Calculated properties

Calculations on the (v<sub>S</sub> + v<sub>S</sub>) complex in 2H-molybdenum disulfide with r2SCAN yield a lowest energy found relative to the nearest pair (charge 0, 4.44 Å apart) of 0.13 eV and a lowest energy found relative to the nearest pair (charge 0, 4.77 Å apart) of 0.08 eV.

With r2SCAN, we obtain for Si on Al's site next to Si on Al's site in zinc-blende AlAs in F-43m a lowest energy found relative to the nearest pair (charge +2, 5.68 Å apart) of -0.11 eV.

With r2SCAN, we obtain for the (C<sub>B</sub> + C<sub>B</sub>) complex in cubic boron nitride a lowest energy found relative to the nearest pair (charge +2, 3.61 Å apart) of -0.24 eV.

Calculations on the (O<sub>As</sub> + Se<sub>As</sub>) complex in zinc-blende gallium arsenide in #216 with r2SCAN yield a lowest energy found relative to the nearest pair (charge +2, 5.67 Å apart) of -0.03 eV.

With r2SCAN, we obtain for Ga on Al's site next to O on N's site in wurtzite AlN in P63mc a lowest energy found relative to the nearest pair (charge +1, 3.08 Å apart) of 0.01 eV, a lowest energy found relative to the nearest pair (charge +1, 3.64 Å apart) of 0.00 eV and a lowest energy found relative to the nearest pair (charge +1, 4.37 Å apart) of -0.02 eV.